Calculated properties

According to DFT-r2SCAN, FeCo2Pt (I4/mmm) has a real part of the dielectric function at 633 nm of -10 and an ε″(633 nm) of 28.

According to DFT-r2SCAN, MnAl (manganese aluminum) (P4/nmm) has a real part of the dielectric function at 633 nm of -4.7 and an ε″(633 nm) of 17.

According to r2SCAN+U, Ba2FeInO6 (Fm-3m) has a real part of the dielectric function at 633 nm of 0.99 and an ε″(633 nm) of 2.5.

At the DFT-r2SCAN level, Ir2Ga2Si (P-3m1) shows a real part of the dielectric function at 633 nm of 3.3 and an ε″(633 nm) of 8.0.

According to DFT-r2SCAN, Np2AsON (P3m1) has a real part of the dielectric function at 633 nm of 8.6 and an ε″(633 nm) of 16.

At the DFT-r2SCAN level, IrCuGa (P-6m2) shows a real part of the dielectric function at 633 nm of -5.9 and an ε″(633 nm) of 13.

According to DFT-r2SCAN, Cu3Ni2Y2 (C2/m) has a real part of the dielectric function at 633 nm of -5.4 and an ε″(633 nm) of 19.

At the DFT-r2SCAN level, Zn4Zr3Y (R-3m) shows a real part of the dielectric function at 633 nm of 3.0 and an ε″(633 nm) of 24.